Task: estimate the r2SCAN with HSE06 band edges result for an In atom occupying a Cd lattice site (In$_{\mathrm{Cd}}$) in ordered Mg$_{0.5}$Cd$_{0.5}$SiAs$_{2}$ (I$\bar{4}$) (optimal growth conditions for forming the defect).
Answer: formation energy in the +1 charge state with the Fermi level at the valence band maximum -0.57 eV, formation energy in the 0 charge state with the Fermi level at the valence band maximum 1.29 eV and formation energy in the -1 charge state with the Fermi level at the valence band maximum 3.24 eV

Task: estimate the B3PW91 result for In$_{2}$O$_{3}$ (C2/m).
Answer: computed band gap 2.3 eV
In the lab, In2O3 (bixbyite, Ia-3) shows an optical gap of 3.71 eV.